Simulation summary

| Formula | Space group | System | Method | Remark | Result | experimental value |
|---|---|---|---|---|---|---|
| monoclinic diborane (B2H6) | P2₁/c | - | r2SCAN+rVV10 | - | vibrational entropy (50 K) 10.4 J/(mol K); vibrational entropy (100 K) 31.2 J/(mol K); vibrational entropy (200 K) 64.0 J/(mol K); vibrational entropy (298 K) 88.8 J/(mol K); vibrational entropy (600 K) 153.6 J/(mol K); vibrational entropy (1000 K) 221.6 J/(mol K) | - |
| rhombohedral TiHfCN | R3m | - | r²SCAN | - | energy above hull 53 meV/atom; cohesive energy 7.35 eV/atom; states at Fermi level 0.30 per eV per atom; unenhanced Sommerfeld coefficient 2.84 mJ/(mol K²); density 9.55 g/cm³; formation energy with spin-orbit coupling -1.488 eV/atom | - |
| orthorhombic Pt₃Co | Pmm2 | - | r²SCAN | - | energy above hull 102 meV/atom; cohesive energy 5.47 eV/atom; states at Fermi level 1.06 per eV per atom; unenhanced Sommerfeld coefficient 10.00 mJ/(mol K²); density 18.34 g/cm³; formation energy with spin-orbit coupling -0.021 eV/atom | - |
| monoclinic Ag₅SbTe₄ | C2/m | - | r2SCAN+rVV10 | - | energy above hull 98 meV/atom; cohesive energy 2.86 eV/atom; states at Fermi level 0.07 per eV per atom; unenhanced Sommerfeld coefficient 1.7 mJ/(mol K²); density 7.62 g/cm³; formation energy with spin-orbit coupling 0.011 eV/atom | - |
| tetragonal V₂Mg₂SrO₈ | I4₁cd | - | r²SCAN | - | vibrational entropy (50 K) 14 J/(mol K); vibrational entropy (100 K) 57 J/(mol K); vibrational entropy (200 K) 156 J/(mol K); vibrational entropy (298 K) 240 J/(mol K); vibrational entropy (600 K) 429 J/(mol K); vibrational entropy (1000 K) 584 J/(mol K) | - |
| tetragonal MgCa₁₂Ba₃ | P4/mmm | - | r²SCAN | - | energy above hull 43 meV/atom; cohesive energy 2.02 eV/atom; states at Fermi level 1.11 per eV per atom; unenhanced Sommerfeld coefficient 41.8 mJ/(mol K²); density 2.10 g/cm³ | - |
| Zr2MnIr3Si4 | P-4m2 | - | r²SCAN | - | energy above hull 54 meV/atom; cohesive energy 6.36 eV/atom; states at Fermi level 0.36 per eV per atom; unenhanced Sommerfeld coefficient 8.4 mJ/(mol K²); density 9.84 g/cm³; formation energy with spin-orbit coupling -0.895 eV/atom | - |
| rhombohedral ordered VSe₀.₂₅S₁.₇₅ | R3m | - | PBEsol+DMFT | - | electronic heat capacity coefficient γ 8.511 mJ/(mol K²) | - |
| (110)-oriented tetragonal Co₃Rh surface | P4/mmm | 5.4 Å film | PBEsol+DMFT | - | electronic heat capacity coefficient γ 81.48 mJ/(mol K²) | - |
| wurtz-kesterite SnCoLi₂S₄ | - | - | r²SCAN | - | vibrational entropy (50 K) 21.6 J/(mol K); vibrational entropy (100 K) 65.6 J/(mol K); vibrational entropy (200 K) 150.4 J/(mol K); vibrational entropy (298 K) 216.0 J/(mol K); vibrational entropy (600 K) 346.4 J/(mol K); vibrational entropy (1000 K) 446.4 J/(mol K) | - |
| tetragonal Ni₁₅Mn₄Zr | P4/mmm | - | r²SCAN | - | energy above hull 22 meV/atom; cohesive energy 4.65 eV/atom; states at Fermi level 0.40 per eV per atom; unenhanced Sommerfeld coefficient 19.0 mJ/(mol K²); density 8.58 g/cm³ | - |
| orthorhombic AlNbZrHf | Amm2 | - | r2SCAN, quasi-harmonic to first order, at constant pressure, with the electrons' part, if any | - | heat capacity at constant pressure at 300 K by r2SCAN 97.2 J/(mol K) | - |
| tetragonal AuPd₂Fe | P4/mmm | - | r²SCAN | - | energy above hull 0.0 meV/atom; cohesive energy 4.23 eV/atom; states at Fermi level 0.38 per eV per atom; unenhanced Sommerfeld coefficient 3.64 mJ/(mol K²); density 12.8 g/cm³; formation energy with spin-orbit coupling -0.159 eV/atom | - |
| cubic Al₂Y₆O | Fm3̄m | - | r²SCAN | - | vibrational entropy (50 K) 38.7 J/(mol K); vibrational entropy (100 K) 118.8 J/(mol K); vibrational entropy (200 K) 242.1 J/(mol K); vibrational entropy (298 K) 324.0 J/(mol K); vibrational entropy (600 K) 476.1 J/(mol K); vibrational entropy (1000 K) 590.4 J/(mol K) | - |
| monoclinic Al₃V₂ | C2/m | - | PBEsol+DMFT | - | electronic heat capacity coefficient γ 5.545 mJ/(mol K²) | - |
| tetragonal InMg₂AgTe₄ | I4̄2m | - | r2SCAN+rVV10 | - | vibrational entropy (50 K) 71.2 J/(mol K); vibrational entropy (100 K) 152.8 J/(mol K); vibrational entropy (200 K) 268.0 J/(mol K); vibrational entropy (298 K) 342.4 J/(mol K); vibrational entropy (600 K) 478.4 J/(mol K); vibrational entropy (1000 K) 580.0 J/(mol K) | - |
| tetragonal GaRh₅Hf₂B₂ | P4/mbm | - | r²SCAN | - | energy above hull 19 meV/atom; cohesive energy 6.40 eV/atom; states at Fermi level 0.38 per eV per atom; unenhanced Sommerfeld coefficient 9.0 mJ/(mol K²); density 12.01 g/cm³; formation energy with spin-orbit coupling -0.887 eV/atom | - |
| tetragonal InTh₂ | I4/mcm | - | r²SCAN | - | energy above hull 8 meV/atom; cohesive energy 5.04 eV/atom; states at Fermi level 0.81 per eV per atom; unenhanced Sommerfeld coefficient 5.76 mJ/(mol K²); density 10.39 g/cm³; formation energy with spin-orbit coupling -0.291 eV/atom | - |
| orthorhombic VMg₂O₃ | Immm | - | r2SCAN+U | - | isochoric heat capacity (50 K) 3.6 J/(mol K); isochoric heat capacity (100 K) 28.2 J/(mol K); isochoric heat capacity (200 K) 84.0 J/(mol K); isochoric heat capacity (298 K) 112.2 J/(mol K); isochoric heat capacity (600 K) 138.6 J/(mol K); isochoric heat capacity (1000 K) 145.8 J/(mol K) | - |
| rhombohedral CuCo₃Ti₂ | R3̄m | - | PBEsol+DMFT | - | electronic heat capacity coefficient γ 42.582 mJ/(mol K²) | - |
| cubic In₂Lu₆O | Fm3̄m | - | PBEsol | - | lowest optical phonon at the zone centre (negative if imaginary) 49.96 cm⁻¹; mean linear thermal expansion coefficient at 300 K 12.48 10⁻⁶/K; mean Grüneisen parameter at 300 K 1.503; heat capacity at constant pressure at 300 K 225.54 J/(mol K); entropy at 298.15 K 389.79 J/(mol K) | - |
| Gd3ScO6 | Cmc21 | - | r2SCAN, quasi-harmonic to first order, at constant pressure, with the electrons' part, if any | - | heat capacity at constant pressure at 300 K by r2SCAN 206 J/(mol K) | - |
| AlNi₄ | - | (001) slab, about 7 Å thick, with Ga for the outermost Al | PBEsol+DMFT | - | electronic heat capacity coefficient γ 37.590 mJ/(mol K²) | - |
| Pd2InGa | P4/mmm | - | r²SCAN | - | energy above hull 49 meV/atom; cohesive energy 3.93 eV/atom; states at Fermi level 0.36 per eV per atom; unenhanced Sommerfeld coefficient 3.36 mJ/(mol K²); density 10.31 g/cm³ | - |
| triclinic sodium calcium pyrophosphate (Na2CaP2O7) | P1̄ | - | r²SCAN | - | vibrational entropy (50 K) 18 J/(mol K); vibrational entropy (100 K) 64 J/(mol K); vibrational entropy (200 K) 156 J/(mol K); vibrational entropy (298 K) 232 J/(mol K); vibrational entropy (600 K) 397 J/(mol K); vibrational entropy (1000 K) 538 J/(mol K) | - |
| B8 aluminum phosphide (AlP) | - | - | r²SCAN | - | isochoric heat capacity (50 K) 4.8 J/(mol K); isochoric heat capacity (100 K) 19.6 J/(mol K); isochoric heat capacity (200 K) 37.4 J/(mol K); isochoric heat capacity (298 K) 43.6 J/(mol K); isochoric heat capacity (600 K) 48.2 J/(mol K); isochoric heat capacity (1000 K) 49.2 J/(mol K) | AlP (F-43m): heat capacity = 10 cal/(mol K) (298 K) |
| NdCu4Ag | F-43m | - | r²SCAN | - | energy above hull 0.0 meV/atom; states at Fermi level 0.43 per eV per atom; unenhanced Sommerfeld coefficient 6.00 mJ/(mol K²); density 9.07 g/cm³ | - |
| tetragonal ordered Hf₀.₅Zr₀.₅Fe | P4/mmm | - | r²SCAN | - | energy above hull 116 meV/atom; cohesive energy 5.42 eV/atom; states at Fermi level 0.37 per eV per atom; unenhanced Sommerfeld coefficient 1.72 mJ/(mol K²); density 10.04 g/cm³; formation energy with spin-orbit coupling -0.083 eV/atom | - |
| tetragonal NiRuSc₂ | P4/mmm | at 20 GPa | PBEsol+DMFT | - | electronic heat capacity coefficient γ 3.456 mJ/(mol K²) | - |
| hexagonal Al₂Co₃Sr | P6/mmm | - | PBEsol+DMFT | - | electronic heat capacity coefficient γ 67.08 mJ/(mol K²) | - |
| hexagonal ordered ZrSb₀.₅P₀.₅ | P6₃/mmc | - | r²SCAN | - | energy above hull 0.0 meV/atom; cohesive energy 5.62 eV/atom; states at Fermi level 0.25 per eV per atom; unenhanced Sommerfeld coefficient 1.18 mJ/(mol K²); density 6.53 g/cm³; formation energy with spin-orbit coupling -1.290 eV/atom | - |
| a-N₂₇Ni₅₄Zr₁₉ | - | - | r²SCAN | a learned potential made the glass; the alloy has partly unmixed | states at Fermi level 0.71 per eV per atom; bare Sommerfeld coefficient 2.0 ×10⁻⁴ k_B/K per atom | - |